DFT results

Within r²SCAN+rVV10 shifted to the HSE06 gap, C16H9N3O2S2 (space group P21) is found to have a refractive index extrapolated to infinite wavelength of 2.05, a high-frequency dielectric constant of 4.20, a n(589 nm) of 2.40, a long-wavelength Δn of 0.731, a refractive-index anisotropy at 589 nm of 1.386 and a photon energy hν at the 1 per micron onset of direct absorption of 2.22 eV.
Within r²SCAN+rVV10 shifted to the HSE06 gap, P (space group Amm2) is found to have a refractive index extrapolated to infinite wavelength of 3.07, a high-frequency dielectric constant of 9.45, a n(589 nm) of 3.58, a long-wavelength Δn of 0.344, a refractive-index anisotropy at 589 nm of 0.544 and a photon energy hν at the 1 per micron onset of direct absorption of 1.94 eV. In the lab, P (black phosphorus, Cmce) shows a size of the birefringence of 0.245 (at 520 nm). In the lab, P (white, I-43m) shows a refractive index of 2.144 (at 589 nm, 298 K).
Within r²SCAN shifted to the HSE06 gap, CaCuAs (space group P6₃/mmc) is found to have a refractive index extrapolated to infinite wavelength of 3.44, a high-frequency dielectric constant of 11.8, a n(589 nm) of 4.65, a long-wavelength Δn of 0.372, a refractive-index anisotropy at 589 nm of 0.110 and a photon energy hν at the 1 per micron onset of direct absorption of 1.34 eV.
Within r²SCAN+rVV10 shifted to the HSE06 gap, GeVSe₃ (space group P1̄) is found to have a refractive index extrapolated to infinite wavelength of 3.01, a high-frequency dielectric constant of 9.08, a n(589 nm) of 3.61, a long-wavelength Δn of 0.440, a refractive-index anisotropy at 589 nm of 0.328 and a photon energy hν at the 1 per micron onset of direct absorption of 1.81 eV.
Within r²SCAN+U shifted to the HSE06 gap, Rb₃VF₆ (space group P1̄) is found to have a refractive index extrapolated to infinite wavelength of 1.45, a high-frequency dielectric constant of 2.09, a n(589 nm) of 1.45, a long-wavelength Δn of 0.004, a refractive-index anisotropy at 589 nm of 0.004 and an Abbe number V_d of 86.
Gd2Ti4O11 (space group C2/c) was studied in r²SCAN shifted to the HSE06 gap, where its refractive index extrapolated to infinite wavelength equals 2.16, its high-frequency dielectric constant equals 4.67, its n(589 nm) equals 2.22, its long-wavelength Δn equals 0.063, its refractive-index anisotropy at 589 nm equals 0.072 and its Abbe number V_d equals 28.
C16H20Mo6N6O22Zn (space group P-1) was studied in r²SCAN+rVV10 shifted to the HSE06 gap, where its refractive index extrapolated to infinite wavelength equals 2.03, its high-frequency dielectric constant equals 4.11, its n(589 nm) equals 2.11, its long-wavelength Δn equals 0.264, its refractive-index anisotropy at 589 nm equals 0.308 and its Abbe number V_d equals 17.
FrMgFeF₆ (space group Imma) was studied in r²SCAN+U shifted to the HSE06 gap, where its refractive index extrapolated to infinite wavelength equals 1.52, its high-frequency dielectric constant equals 2.30, its n(589 nm) equals 1.53, its long-wavelength Δn equals 0.008, its refractive-index anisotropy at 589 nm equals 0.009 and its Abbe number V_d equals 57.
Within r²SCAN shifted to the HSE06 gap, CaAuP (space group Pnma) is found to have a refractive index extrapolated to infinite wavelength of 3.45, a high-frequency dielectric constant of 11.9, a n(589 nm) of 4.47, a long-wavelength Δn of 0.988, a refractive-index anisotropy at 589 nm of 1.117 and a photon energy hν at the 1 per micron onset of direct absorption of 1.26 eV.
Within r²SCAN+rVV10 shifted to the HSE06 gap, KErSe₂ (space group R3̄m) is found to have a refractive index extrapolated to infinite wavelength of 2.27, a high-frequency dielectric constant of 5.13, a n(589 nm) of 2.40, a long-wavelength Δn of 0.117, a refractive-index anisotropy at 589 nm of 0.158 and an Abbe number V_d of 13.
Al2GeTe4 (space group I-4) was studied in r²SCAN+rVV10 shifted to the HSE06 gap, where its refractive index extrapolated to infinite wavelength equals 3.06, its high-frequency dielectric constant equals 9.35, its n(589 nm) equals 3.42, its long-wavelength Δn equals 0.261, its refractive-index anisotropy at 589 nm equals 0.672 and its photon energy hν at the 1 per micron onset of direct absorption equals 1.88 eV.
Pb2Cu3O2(NO3)2(SeO3)2 (space group Cmc21) was studied in r²SCAN+rVV10 shifted to the HSE06 gap, where its refractive index extrapolated to infinite wavelength equals 1.90, its high-frequency dielectric constant equals 3.61, its n(589 nm) equals 1.95, its long-wavelength Δn equals 0.062, its refractive-index anisotropy at 589 nm equals 0.072 and its Abbe number V_d equals 22.
La₃AtO₇ (space group Cmcm) was studied in r²SCAN shifted to the HSE06 gap with spin–orbit coupling, where its refractive index extrapolated to infinite wavelength equals 2.26, its high-frequency dielectric constant equals 5.11, its n(589 nm) equals 2.53, its long-wavelength Δn equals 0.021, its refractive-index anisotropy at 589 nm equals 0.211 and its photon energy hν at the 1 per micron onset of direct absorption equals 2.27 eV.
Within r²SCAN+U+rVV10 shifted to the HSE06 gap, Na₂TlVBr₆ (space group P1) is found to have a refractive index extrapolated to infinite wavelength of 1.96, a high-frequency dielectric constant of 3.83, a n(589 nm) of 2.13, a long-wavelength Δn of 0.029, a refractive-index anisotropy at 589 nm of 0.125 and a photon energy hν at the 1 per micron onset of direct absorption of 2.26 eV.
InTa3O9 (space group Pnma) was studied in r²SCAN shifted to the HSE06 gap, where its refractive index extrapolated to infinite wavelength equals 2.22, its high-frequency dielectric constant equals 4.93, its n(589 nm) equals 2.28, its long-wavelength Δn equals 0.085, its refractive-index anisotropy at 589 nm equals 0.099 and its Abbe number V_d equals 28.
Within r²SCAN+rVV10 shifted to the HSE06 gap, Sb₂TeS₅ (space group Cmcm) is found to have a refractive index extrapolated to infinite wavelength of 3.87, a high-frequency dielectric constant of 15.0, a n(589 nm) of 3.42, a long-wavelength Δn of 2.253, a refractive-index anisotropy at 589 nm of 0.669 and a photon energy hν at the 1 per micron onset of direct absorption of 0.93 eV.
SrMnO(BO₃) (space group Pnma) was studied in r²SCAN+U shifted to the HSE06 gap, where its refractive index extrapolated to infinite wavelength equals 1.87, its high-frequency dielectric constant equals 3.48, its n(589 nm) equals 1.91, its long-wavelength Δn equals 0.139, its refractive-index anisotropy at 589 nm equals 0.160 and its Abbe number V_d equals 27.
Within r²SCAN shifted to the HSE06 gap, Cs₂KSn₂F₇ (space group C2/m) is found to have a refractive index extrapolated to infinite wavelength of 1.62, a high-frequency dielectric constant of 2.63, a n(589 nm) of 1.66, a long-wavelength Δn of 0.037, a refractive-index anisotropy at 589 nm of 0.051 and an Abbe number V_d of 25.
C₈H₇IO (space group Cc) was studied in r²SCAN+rVV10 shifted to the HSE06 gap, where its refractive index extrapolated to infinite wavelength equals 1.87, its high-frequency dielectric constant equals 3.48, its n(589 nm) equals 1.94, its long-wavelength Δn equals 0.504, its refractive-index anisotropy at 589 nm equals 0.609 and its Abbe number V_d equals 15.
Within r²SCAN+rVV10 shifted to the HSE06 gap, GdI₄ (space group C2/m) is found to have a refractive index extrapolated to infinite wavelength of 1.95, a high-frequency dielectric constant of 3.81, a n(589 nm) of 2.05, a long-wavelength Δn of 0.144, a refractive-index anisotropy at 589 nm of 0.185 and a photon energy hν at the 1 per micron onset of direct absorption of 2.38 eV.
Within r²SCAN+rVV10 shifted to the HSE06 gap, C₁₂H₁₈Br₂ (space group P2₁/c) is found to have a refractive index extrapolated to infinite wavelength of 1.70, a high-frequency dielectric constant of 2.88, a n(589 nm) of 1.72, a long-wavelength Δn of 0.120, a refractive-index anisotropy at 589 nm of 0.130 and an Abbe number V_d of 51.
tetragonal perovskite BaTiO₃ was studied in r²SCAN shifted to the HSE06 gap, where its refractive index extrapolated to infinite wavelength equals 2.23, its high-frequency dielectric constant equals 4.98, its n(589 nm) equals 2.31, its long-wavelength Δn equals 0.051, its refractive-index anisotropy at 589 nm equals 0.074 and its Abbe number V_d equals 20. As measured, it has a refractive index of 2.4 (average), an electronic permittivity of 5.8 (from n squared) and a size of the birefringence of 0.097 (single crystal, at 450 nm).
Within r²SCAN+U shifted to the HSE06 gap, FeF₄ (space group P2₁2₁2₁) is found to have a refractive index extrapolated to infinite wavelength of 1.87, a high-frequency dielectric constant of 3.50, a n(589 nm) of 1.98, a long-wavelength Δn of 0.042, a refractive-index anisotropy at 589 nm of 0.041 and an Abbe number V_d of 9.5.
Rb₂CoMnCl₆ (space group R3̄m) was studied in r²SCAN+U shifted to the HSE06 gap, where its refractive index extrapolated to infinite wavelength equals 1.77, its high-frequency dielectric constant equals 3.15, its n(589 nm) equals 1.81, its Abbe number V_d equals 31, its photon energy hν at the 1 per micron onset of direct absorption equals 4.13 eV and its calculated absorption threshold measured from the band-gap energy equals 0.05 eV.
Within r²SCAN shifted to the HSE06 gap, CsBF4 (space group Pnma) is found to have a refractive index extrapolated to infinite wavelength of 1.39, a high-frequency dielectric constant of 1.92, a n(589 nm) of 1.39, a long-wavelength Δn of 0.002, a refractive-index anisotropy at 589 nm of 0.002 and an Abbe number V_d of 120. When it is measured, the refractive index is 1.35 (orthorhombic, at 589.6 nm).
K2ScCrO4 (space group P2/m) was studied in r²SCAN+U shifted to the HSE06 gap, where its refractive index extrapolated to infinite wavelength equals 1.89, its high-frequency dielectric constant equals 3.59, its n(589 nm) equals 1.93, its long-wavelength Δn equals 0.101, its refractive-index anisotropy at 589 nm equals 0.112 and its Abbe number V_d equals 38.
Within r²SCAN+rVV10 shifted to the HSE06 gap, BaGd₂Te₄ (space group Pnma) is found to have a refractive index extrapolated to infinite wavelength of 2.78, a high-frequency dielectric constant of 7.71, a n(589 nm) of 3.28, a long-wavelength Δn of 0.068, a refractive-index anisotropy at 589 nm of 0.142 and a photon energy hν at the 1 per micron onset of direct absorption of 1.92 eV.
Mg₃HgO₄ (space group Cmmm) was studied in r²SCAN shifted to the HSE06 gap, where its refractive index extrapolated to infinite wavelength equals 1.99, its high-frequency dielectric constant equals 3.94, its n(589 nm) equals 2.05, its long-wavelength Δn equals 0.076, its refractive-index anisotropy at 589 nm equals 0.100 and its photon energy hν at the 1 per micron onset of direct absorption equals 3.07 eV.
scheelite-type NaBiW₂O₈ (space group I4̄) was studied in r²SCAN shifted to the HSE06 gap, where its refractive index extrapolated to infinite wavelength equals 2.15, its high-frequency dielectric constant equals 4.61, its n(589 nm) equals 2.21, its long-wavelength Δn equals 0.067, its refractive-index anisotropy at 589 nm equals 0.080 and its Abbe number V_d equals 25.
ZnMnS₂ (space group P3m1) was studied in r²SCAN shifted to the HSE06 gap, where its refractive index extrapolated to infinite wavelength equals 2.31, its high-frequency dielectric constant equals 5.33, its n(589 nm) equals 2.42, its long-wavelength Δn equals 0.031, its refractive-index anisotropy at 589 nm equals 0.046 and its Abbe number V_d equals 15.
Ag2MnGeS4 (space group Pna21) was studied in r²SCAN shifted to the HSE06 gap, where its refractive index extrapolated to infinite wavelength equals 2.44, its high-frequency dielectric constant equals 5.93, its n(589 nm) equals 2.63, its long-wavelength Δn equals 0.038, its refractive-index anisotropy at 589 nm equals 0.039 and its photon energy hν at the 1 per micron onset of direct absorption equals 2.46 eV.
Within r²SCAN shifted to the HSE06 gap, PbGe(PO4)2 (space group C2/c) is found to have a refractive index extrapolated to infinite wavelength of 1.77, a high-frequency dielectric constant of 3.15, a n(589 nm) of 1.80, a long-wavelength Δn of 0.031, a refractive-index anisotropy at 589 nm of 0.032 and an Abbe number V_d of 50.